## PbHfS3 in Cmcm
r²SCAN+rVV10 results
unit cell volume: 452.2 Å³
number of atoms in the cell: 20
volume per atom: 22.61 Å³